DFT results

crystal  space group  method  remark  total spin moment [μB/formula unit]
Zr2TiVS8  P-3m1  r2SCAN+D3(BJ)+SOC  another spin order may be lower  0.99
LaPdBi2  P4/nmm  r2SCAN+rVV10  -  0.00
Rh2O3(II)-type iron sesquioxide  Pbcn  BEEF-vdW  other calculations of this phase find no net moment  7.78
C20H34N2NiO10  P-1  r2SCAN+rVV10  -  2.00
Tl2MnBr3F  Immm  r2SCAN+U+rVV10  -  0.00
NbMn4In  F-43m  HSE06  other calculations of this phase find no net moment  14.00
LiMgRhAs  F-43m  PBEsol  -  0.00
Ti4CoNiCu2  P4mm  PBEsol  another spin order may be lower  1.06
BaPr4Pt5  Cmcm  r2SCAN+rVV10  4f moments left out  0.00
Rh2GeAs  Pmc21  r2SCAN  -  0.00
FeCoB2  Amm2  PBE  other calculations of this phase find no net moment  0.80
HfVSe4  P2/m  PBEsol  -  1.12
La2MgSb2  P4/mbm  r2SCAN  -  0.00
NaTa6C6  I4/mmm  r2SCAN  -  0.00
thallium magnesium trifluoride (TlMgF3)  Pm-3m  r2SCAN  -  0.00
BiBO3  R-3c  HSE06  -  0.00
manganese(II) selenide (MnSe)  Fm-3m  RPBE  not the ground state  4.43
Rb2KCu2Cl7  I4/mmm  r2SCAN+U+rVV10  -  0.00
Co5AlSi2  P4/mmm  PBEsol  the magnetic order is undecided  3.09
caesium auride oxide (Cs3AuO)  R-3  r2SCAN+rVV10  -  0.00
PaAl3  I4/mmm  r2SCAN  -  0.00
Sn3SiO5  P21  r2SCAN  -  0.00
Ba4(CN2)2N  C2/m  r2SCAN+rVV10  -  0.00
B2 iron monoaluminide  -  PBEsol  other calculations of this phase find no net moment  0.68
MnPt  P4/mmm  OFR2  in its own antiferromagnetic order  0.00
Ir2Au4Be3  I4/mmm  r2SCAN  -  0.00
ZrMnPt2  Pmmm  LDA  not the ground state  0.00
CdBe4Te5  I-4m2  r2SCAN  -  0.00
Co3Fe  Pm-3m  PBE  -  7.14
K2Fe2Sn2O7  P-1  PBE+U  -  0.00
CeZnIn  P63/mmc  PBEsol  doubtful; other calculations of this phase find no net moment  0.77
RuSi3C2  P-4m2  r2SCAN  -  0.00